Calculated properties

TiTeSe4 (C2/m) by HSE06+D3(BJ) -> unit cell volume (Z = 2) 278.8 Å³
CsTbS₂ (R3̄m, #166) by r2SCAN+rVV10 -> conventional cell volume (hexagonal axes, 12 atoms) 346.0 Å³
K₂SnSe₃ (P2₁/c, #14) by HSE -> cell volume V (Z = 4) 880.1 Å³
YPdP (F4̄3m, #216) by r²SCAN -> volume of the unit cell 242.7 Å³, number of formula units Z 4, volume per atom 20.22 Å³
Ni₅Li (P4/mmm, #123) by HSEsol -> volume of the unit cell 64.49 Å³, number of formula units Z 1, volume per atom 10.75 Å³
Pr₂C₂S (C2/c, #15) by r2SCAN+rVV10 -> volume of the unit cell 395.6 Å³, number of formula units Z 4
TlPb₆BiNiSi₆O₂₁ (R3̄, #148) by r²SCAN -> volume of the conventional unit cell (hexagonal axes, Z = 6) 3192 Å³
KLiTaNbS₆ (R3, #146) by SevenNet-0+D3(BJ) (machine-learned potential) -> unit cell volume (hexagonal axes) 646.1 Å³, number of atoms in the cell 30
HfZnAl₂ (Cmmm, #65) by HSE -> unit cell volume 132.8 Å³, number of atoms in the cell 8, volume per atom 16.60 Å³
BaPbC₄N₄S₄ (C2, #5) by GGA-PBEsol -> cell volume (Z = 2) 551.2 Å³, volume per atom 19.68 Å³
ScBi₂AlO₆ (R3, #146) by SevenNet-l3i5 (machine-learned potential) -> volume of the unit cell (hexagonal axes) 401.4 Å³, number of formula units Z 3, volume per atom 13.38 Å³
Nb₂VW (P4/mmm, #123) by MACE-MPA-0 (machine-learned potential) -> volume of the conventional unit cell 66.07 Å³, number of atoms in the cell 4
K₃Tl₂AuO₂Te (P4̄m2, #115) by r²SCAN -> unit-cell volume (Z = 1) 262.0 Å³
AuSnTe (Pca21) by r2SCAN+rVV10 -> unit-cell volume 309.7 Å³, number of atoms in the cell 12
LuAlTa₂O₈ (Cmmm, #65) by r²SCAN -> volume of the conventional unit cell (24 atoms) 277.4 Å³
Li₃As (Pm3̄n, #223) by revTPSS -> unit-cell volume (Z = 2) 117.8 Å³
La2Y3ScS9 (P3m1) by GGA-PBEsol -> unit cell volume 344.9 Å³, number of formula units Z 1, volume per atom 22.99 Å³
Lu₂Co₃Al (R3̄m, #166) by r²SCAN -> unit cell volume (hexagonal axes, 18 atoms) 283.0 Å³, volume per atom 15.72 Å³
NaTiIrSn (F-43m) by HSE -> volume of the conventional unit cell (Z = 4) 264.9 Å³
Zr₄Ru (I4/m, #87) by r²SCAN -> cell volume (Z = 2) 207.3 Å³
Cs₂Ag₂F₅ (P4/mmm, #123) by r2SCAN+rVV10 -> unit cell volume (Z = 1) 172.7 Å³
CoGaB (Immm, #71) by r²SCAN -> cell volume V 816.5 Å³, number of formula units Z 24, volume per atom 11.34 Å³
SiSSe (I2₁2₁2₁, #24) by DFT-LDA -> volume of the conventional unit cell (12 atoms) 270.6 Å³
FeSi-type RuSi by revPBE -> unit cell volume 107.5 Å³, number of formula units Z 4
SnN (P6̄2m, #189) by SevenNet-0 (machine-learned potential) -> unit cell volume (6 atoms) 88.04 Å³, volume per atom 14.67 Å³
LaZnPb (P6₃mc, #186) by GGA-PBEsol -> conventional cell volume 154.1 Å³, number of formula units Z 2
CaPb2TeO6 (R-3) by HSE -> cell volume (hexagonal axes, 30 atoms) 431.7 Å³
CeV₂ (P6/mmm, #191) by GGA-PBEsol -> unit cell volume 54.39 Å³, number of formula units Z 1
LaSbTe (Pnma) by r2SCAN+rVV10 -> unit-cell volume 375.4 Å³, number of atoms in the cell 12
Nd₁₀OSe₁₄ (I4₁/acd, #142) by HSE -> volume of the conventional unit cell 5102 Å³, number of atoms in the cell 200
Be2CdZnO4 (P3m1) by GGA-PBEsol -> volume of the unit cell 80.02 Å³, number of formula units Z 1
LaHoO₂Te (P4/nmm, #129) by r²SCAN -> volume of the conventional unit cell 205.6 Å³, number of formula units Z 2, volume per atom 20.56 Å³